{"compound": "orthorhombic platinum digermanide", "space_group": "Pnnm, #58", "system": "dilute Ni dopant", "method": "r2SCAN", "solution energy of Ni relative to its pure element [eV]": -0.21, "Ni solution enthalpy at saturation [eV]": 0.32, "ΔV per Ni atom [Å^3]": -6.1, "binding energy E_b of the Ni–vacancy pair [eV]": 0.04}